Calculated properties

crystal  symmetry  case  theory  remark  cell volume per atom [Å^3/atom]
silver zinc gallium selenide (AgZn2GaSe4)  I-4  -  r2SCANh  -  23.7
GaAlNP  Pmc21  -  PBEsol  -  15.0
Ga3TeSe2  Cm  -  rVV10  -  27.7
InAl7As7P  Cm  +3% biaxial strain in the (100) plane  SevenNet-0 (machine-learned potential)  -  24.7
hafnium zirconium oxide (HfZr2O6)  Cm  -  r2SCAN  -  13.6
silver indium nickel antimonide (AgIn2NiSb2)  F222  -  r2SCAN+rVV10  -  20.9
CoSnTeO6  P-31c  -  r2SCAN+U  -  11.7
PrMnSi  P4/nmm  -  SevenNet-0 (machine-learned potential)  doubtful: it relaxed to a cell whose proportions differ from the given one's by over 8%  20.5
sodium copper sulfide (NaCuS)  P6_3/mmc  -  r2SCAN  -  17.7
Hf-Ru-In compound Hf5Ru4In  P4/mmm  -  r2SCAN  -  17.9
SmMnTeO6  Cc  -  r2SCAN+U  -  12.9
copper manganese oxide (CuMnO3)  P1  -  r2SCAN+U  -  9.3